DFT results

We ran r²SCAN on MoCoP2 (Pnma, #62) and found that its Mo-4d N(EF) per eV per Mo atom is 0.37, its Co-3d N(EF) per eV per Co atom is 0.35 and its P-3p N(EF) per eV per P atom is 0.090. We ran r²SCAN on ScZr6Co2 (Immm, #71) and found that its Sc-3d N(EF) per eV per Sc atom is 1.27, its Zr-4d N(EF) per eV per Zr atom is 1.16 and its Co-3d N(EF) per eV per Co atom is 0.63.